| Compound | Symmetry | Method | Mean atomic volume [Å3/atom] |
|---|---|---|---|
| tetragonal W₂TaTi | P4mm | r2SCAN | 16.5 |